Calculated properties

## rhombohedral perovskite BiAlO3, gap: HSE06, wavelength: 589, thickness: 500
r²SCAN with spin-orbit coupling, by independent particles and with the shift to HSE06's gap, at 589 nm results
refractive index at 589 nm including spin-orbit coupling (for photon energies below the direct gap): 2.48
refractive-index anisotropy Δn at 589 nm (when below the direct energy gap, including spin-orbit effects): 0.086